Simulation summary

1. AlAgGeSe4 (I-4): r2SCAN+rVV10 S_vib(50 K) 43.4 J/(mol K), S_vib(100 K) 104.3 J/(mol K), S_vib(200 K) 196.0 J/(mol K), S_vib(298 K) 258.3 J/(mol K), S_vib(600 K) 375.9 J/(mol K), S_vib(1000 K) 464.1 J/(mol K)
2. NiAs-type BaO (P63/mmc): r2SCAN S_vib(50 K) 8.0 J/(mol K), S_vib(100 K) 24.0 J/(mol K), S_vib(200 K) 50.0 J/(mol K), S_vib(298 K) 67.8 J/(mol K), S_vib(600 K) 101.4 J/(mol K), S_vib(1000 K) 126.6 J/(mol K) [experimental value: BaO (Fm-3m): standard entropy 72 J/(mol K) (298.15 K)]
3. CaGeP2O8 (C2/c): r2SCAN S_vib(50 K) 7 J/(mol K), S_vib(100 K) 37 J/(mol K), S_vib(200 K) 110 J/(mol K), S_vib(298 K) 178 J/(mol K), S_vib(600 K) 336 J/(mol K), S_vib(1000 K) 475 J/(mol K)
4. AlIrF6 (R-3): r2SCAN S_vib(50 K) 8.8 J/(mol K), S_vib(100 K) 35.2 J/(mol K), S_vib(200 K) 97.6 J/(mol K), S_vib(298 K) 152.0 J/(mol K), S_vib(600 K) 272.8 J/(mol K), S_vib(1000 K) 369.6 J/(mol K)
5. Pt5MgAs (P4/mmm): r2SCAN S_vib(50 K) 33.6 J/(mol K), S_vib(100 K) 99.4 J/(mol K), S_vib(200 K) 197.4 J/(mol K), S_vib(298 K) 262.5 J/(mol K), S_vib(600 K) 381.5 J/(mol K), S_vib(1000 K) 469.7 J/(mol K)
6. KNdW2O8 (C2/m): r2SCAN S_vib(50 K) 22 J/(mol K), S_vib(100 K) 73 J/(mol K), S_vib(200 K) 175 J/(mol K), S_vib(298 K) 258 J/(mol K), S_vib(600 K) 436 J/(mol K), S_vib(1000 K) 580 J/(mol K)
7. Mn2Ca3Ge3O12 (I4_1/a): r2SCAN+U S_vib(50 K) 14 J/(mol K), S_vib(100 K) 72 J/(mol K), S_vib(200 K) 220 J/(mol K), S_vib(298 K) 354 J/(mol K), S_vib(600 K) 650 J/(mol K), S_vib(1000 K) 892 J/(mol K)
8. tetragonal ZnF2: r2SCAN S_vib(50 K) 4.8 J/(mol K), S_vib(100 K) 19.5 J/(mol K), S_vib(200 K) 50.4 J/(mol K), S_vib(298 K) 74.4 J/(mol K), S_vib(600 K) 123.0 J/(mol K), S_vib(1000 K) 160.2 J/(mol K) [experimental value: standard entropy 73.7 J/(mol K) (298 K)]